Calculated properties

Calculations on free carriers (electrons) in monoclinic ReO2F3 (space group P2_1/c) with r²SCAN + spin-orbit coupling (remark: The electrons are so heavy that they may hop rather than move in bands, which the calculation assumes) yield a 900 K Seebeck coefficient when doped to 1e+18 carriers per cubic centimeter of -878 μV K⁻¹, a 900 K Seebeck coefficient when doped to 1e+19 carriers per cubic centimeter of -679 μV K⁻¹, a 900 K Seebeck coefficient when doped to 1e+20 carriers per cubic centimeter of -481 μV K⁻¹ and a 900 K Seebeck coefficient when doped to 1e+21 carriers per cubic centimeter of -282 μV K⁻¹.

With PBE0+SOC, we obtain for NbIrSi (space group F-43m) (remark: without LO-TO splitting) a highest optical phonon frequency at Γ of 299 cm^-1.